Computed values

La3CoAlS7 (P63) | r2SCAN meta-GGA | (s11 + s12) at T = 0 K: 13.3 1/TPa | S13 at 0 K: -9.43 1/TPa | S33 at 0 K: 28.8 1/TPa
NiC2O4 (P21/c) | r2SCAN+U | volume: 9.8 A^3/atom